Simulation summary

1. CsLaHgS$_3$ in Cmcm: r²SCAN+rVV10 volume 30.2 Å³ per atom
2. Ta$_6$GeSi$_2$ in P$\bar{6}$2m: GGA-PBEsol volume 16.2 Å³ per atom
3. AgAsO2 in C2: r2SCAN meta-GGA calculated non-polar reference's band gap 2.57 eV
4. Ti$_{15}$GeS$_{32}$ in R$\bar{3}$m: r²SCANh density 3.19 g/cm³, energy above competing phases 39 meV/atom
5. Ti$_2$RuIr in P4/mmm: r2SCAN meta-GGA mean interband ε2 from 800 to 2500 nm 23
6. Co$_2$Se in Cmcm: r²SCAN+rVV10 permittivity at 633 nm (ε1) -2.4, permittivity at 633 nm (ε2) 20
7. MgCdO$_2$ in Pmmn: r²SCAN+D3(BJ) mean electron effective mass 0.26 electron masses
8. CuAuSe$_4$ in P2$_1$/m, electron carriers: HSE06+SOC Seebeck coefficient at 900 K (doping 1e+18 per cm³) -169 μV/K, Seebeck coefficient at 900 K (doping 1e+19 per cm³) -311 μV/K, Seebeck coefficient at 900 K (doping 1e+20 per cm³) -167 μV/K, Seebeck coefficient at 900 K (doping 1e+21 per cm³) -76 μV/K
9. Ti$_3$Ni$_4$Si$_4$ in Immm: r2SCAN meta-GGA formation energy -0.80 eV per atom
10. Mg$_2$HgZn$_2$Se$_5$ in I$\bar{4}$m2: r²SCAN+rVV10 and r²SCAN elastic constant (C11) 90.7 GPa, elastic constant (C12) 31.3 GPa, elastic constant (C13) 49.9 GPa, elastic constant (C33) 75.0 GPa, elastic constant (C44) 26.8 GPa, elastic constant (C66) 11.2 GPa
11. Ba6Mg7F26 in Immm: r²SCAN shifted to the HSE06 gap refractive index at long wavelengths 1.49, electronic permittivity 2.22, refractive index at 589 nm 1.50, birefringence at long wavelengths 0.005, birefringence at 589 nm 0.005, Abbe number 100
12. TiNbFeCo in F$\bar{4}$3m: r2SCAN meta-GGA absorption of a small sphere in water (400 to 700 nm) 9.8 μm²/μm³, absorption of a small sphere in water (700 to 1350 nm) 4.9 μm²/μm³
13. Ba2OTe in P4/nmm, Te vacancy, in the growth that favours it most: r²SCAN+rVV10 with HSE06 band edges formation energy with Fermi level in mid gap -0.97 eV
14. GaMnCu2Te4 in I-42m: r²SCAN+rVV10 net magnetic moment 0.50 μB per atom
15. Y$_2$HgO$_4$ in C2/m: r²SCAN shifted to the HSE06 gap refractive index at 589 nm (along b) 2.04, refractive index at 589 nm (at 55° from a) 2.07, refractive index at 589 nm (at 23° from c) 2.20
16. BiOF in R-3m: r2SCAN meta-GGA mean electron effective mass 0.56 electron masses
17. frankdicksonite (barium fluoride), (1 1 1)-oriented surface, terminated by F over Ba, from the bulk band edges: HSE06 hybrid DFT surface electron affinity 0.16 eV
18. silver tungsten sulfide in I$\bar{4}$2m: HSE06 hybrid DFT calculated least direct gap 2.53 eV, calculated band gap with spin-orbit coupling 2.16 eV, density 4.37 g/cm³, energy above competing phases 87 meV/atom
19. chromium phosphide in P6$_3$/mmc: r2SCAN meta-GGA mean Bader basin volume (Cr) 9.9 Å³, mean Bader basin volume (P) 19.1 Å³
20. LiTe$_3$ in Im$\bar{3}$m: r²SCAN+rVV10, from the Fermi surface mean plasma frequency 7.12 eV
21. Sr$_3$TeS$_2$ in Immm, Sr vacancy, Wyck. 4i, x/a = 0, y/b = 0, z/c = 0.32: r²SCAN+rVV10 with HSE06 band edges (remark: further charges may be stable) transition level above valence band (-1/-2) 0.93 eV, transition level below conduction band (-1/-2) 1.72 eV
22. Ca$_3$ScTiO$_6$ in R$\bar{3}$c: r2SCAN meta-GGA shear modulus 70 GPa, Young's modulus 177 GPa
23. Na$_2$Li(NH$_2$)$_3$ in P4$_2$/m, Tb-on-Na substitution, on the 2a site, fractional coordinates 0, 0, 0: r²SCAN with HSE06 band edges (remark: further charges may be stable; 4f levels left out) transition level above valence band (+2/+1) 3.88 eV, transition level below conduction band (+2/+1) 0.11 eV, transition level above valence band (+1/0) 3.96 eV, transition level below conduction band (+1/0) 0.03 eV
24. La$_3$Fe$_7$Al$_2$ in R$\bar{3}$m: r2SCAN meta-GGA field gradient Vzz (Al) -2.16 ×10²¹ V/m², field gradient's asymmetry (Al) 0.00, quadrupole coupling size (Al) 7.66 MHz, highest NQR line (Al) 2.30 MHz